First-principles data

Task: estimate the r2SCAN result for NiCuIn (P3m1).
Answer: cell volume (6 atoms) 89.12 Å³

Q: What does r²SCAN+rVV10 give for WMoSeS3 (P3m1, trigonal)?
A: The cell volume is 224.4 Å³ and the number of formula units Z is 2.

Q: What does r2SCAN give for Ce2OsIr3 (R-3m, rhombohedral)?
A: The cell volume (hexagonal axes) is 328.0 Å³ and the number of formula units Z is 3.

Task: estimate the MACE-MPA-0+D3(BJ) (machine-learned potential) result for Hf3ZrO8 (P1, triclinic).
Answer: cell volume 134.5 Å³ and number of formula units Z 1